Computed values

C<sub>3</sub>H<sub>6</sub>N<sub>6</sub>O<sub>5</sub> in P2<sub>1</sub>/c, #14 by rVV10 -> conventional cell volume (Z = 4) 765.6 Å³
DySH in P-6m2 by SCAN+rVV10 -> conventional cell volume (3 atoms) 44.40 Å³, volume per atom 14.80 Å³
Ta<sub>3</sub>WRu<sub>2</sub> in Imma, #74 by PET-OMAD-S (machine-learned potential) -> conventional cell volume (Z = 4) 379.8 Å³
TiTaC in I4<sub>1</sub>md, #109 by r2SCAN+SOC -> conventional cell volume 322.4 Å³, number of atoms in the cell 24